{"compound": "Ca3SnSe4", "space_group": "P4/mmm, No. 123", "method": "r2SCAN+rVV10", "vibrational entropy at 50 K [J/(mol K)]": 37.6, "vibrational entropy at 100 K [J/(mol K)]": 114.4, "vibrational entropy at 200 K [J/(mol K)]": 230.4, "vibrational entropy at 298 K [J/(mol K)]": 304.8, "vibrational entropy at 600 K [J/(mol K)]": 441.6, "vibrational entropy at 1000 K [J/(mol K)]": 543.2}
{"compound": "Al5As4Sb", "space_group": "I-4m2", "method": "r²SCAN", "lowest optical phonon frequency at Γ (imaginary shown as negative) [1/cm]": 64.65, "average linear thermal expansion coefficient at 300 K [ppm/°C]": 3.996, "mode-averaged Grüneisen parameter at T = 300 K": 0.561, "isobaric heat capacity Cp at T = 300 K [J/(mol K)]": 221.6, "entropy S at T = 298.15 K [J/(mol K)]": 284.1}
{"compound": "AgS4", "space_group": "C2/m, No. 12", "method": "r2SCAN+rVV10", "energy above the convex hull [meV/atom]": 110, "atomisation energy per atom [eV per atom]": 3.04, "total DOS at the Fermi energy [per eV per atom]": 0.19, "bare Sommerfeld coefficient [mJ/(mol K²)]": 2.20, "ρ_calc [g/cm^3]": 3.33}
{"compound": "C7H6BFO3", "space_group": "P-1, No. 2", "method": "r2SCAN+rVV10", "heat capacity at 50 K and constant volume [J/(mol K)]": 43, "heat capacity at 100 K and constant volume [J/(mol K)]": 77, "heat capacity at 200 K and constant volume [J/(mol K)]": 131, "heat capacity at 298 K and constant volume [J/(mol K)]": 180, "heat capacity at 600 K and constant volume [J/(mol K)]": 292, "heat capacity at 1000 K and constant volume [J/(mol K)]": 360}
{"compound": "Nb3Mo2Ru", "space_group": "P4/mmm", "method": "r²SCAN", "energy above the convex hull [meV/atom]": 23, "atomisation energy per atom [eV per atom]": 6.36, "total DOS at the Fermi energy [per eV per atom]": 0.75, "bare Sommerfeld coefficient [mJ/(mol K²)]": 10.56, "ρ_calc [g/cm^3]": 9.65}
{"compound": "amorphous Si50B35P15 oxide", "method": "r2SCAN+rVV10", "remark": "a learned potential made the glass", "vibrational entropy at 300 K [k_B per atom]": 1.65, "phonon zero-point energy [meV/atom]": 113}
{"compound": "Sc2Zn2Al", "space_group": "P4/mbm, No. 127", "method": "r²SCAN", "energy above the convex hull [meV/atom]": 35, "atomisation energy per atom [eV per atom]": 3.34, "total DOS at the Fermi energy [per eV per atom]": 0.62, "bare Sommerfeld coefficient [mJ/(mol K²)]": 7.30, "ρ_calc [g/cm^3]": 4.47}
{"compound": "Mg2CrTiN4", "space_group": "P2/m, No. 10", "method": "r²SCAN", "energy above the convex hull [meV/atom]": 24, "atomisation energy per atom [eV per atom]": 5.04, "total DOS at the Fermi energy [per eV per atom]": 0.16, "bare Sommerfeld coefficient [mJ/(mol K²)]": 2.96, "ρ_calc [g/cm^3]": 4.48}
{"compound": "CuSeF", "space_group": "C2/m", "method": "r2SCAN+rVV10", "vibrational entropy at 50 K [J/(mol K)]": 11.7, "vibrational entropy at 100 K [J/(mol K)]": 34.2, "vibrational entropy at 200 K [J/(mol K)]": 72.3, "vibrational entropy at 298 K [J/(mol K)]": 99.0, "vibrational entropy at 600 K [J/(mol K)]": 149.4, "vibrational entropy at 1000 K [J/(mol K)]": 187.2}
{"compound": "Hf2Ti3Sn", "space_group": "Fmmm", "method": "r²SCAN", "energy above the convex hull [meV/atom]": 62, "atomisation energy per atom [eV per atom]": 5.17, "total DOS at the Fermi energy [per eV per atom]": 0.61, "bare Sommerfeld coefficient [mJ/(mol K²)]": 8.64, "ρ_calc [g/cm^3]": 8.72, "spin-orbit-corrected formation energy per atom [eV per atom]": -0.168}
{"compound": "PdNi5Se8", "space_group": "F-43m, No. 216", "method": "PBEsol+DMFT", "Sommerfeld coefficient γ [mJ/(mol K²)]": 26.60}
{"compound": "wurtzite-stannite Cu2MnGeS4", "method": "r²SCAN", "heat capacity at 50 K and constant volume [J/(mol K)]": 51.2, "heat capacity at 100 K and constant volume [J/(mol K)]": 105.6, "heat capacity at 200 K and constant volume [J/(mol K)]": 161.6, "heat capacity at 298 K and constant volume [J/(mol K)]": 180.0, "heat capacity at 600 K and constant volume [J/(mol K)]": 194.4, "heat capacity at 1000 K and constant volume [J/(mol K)]": 197.6}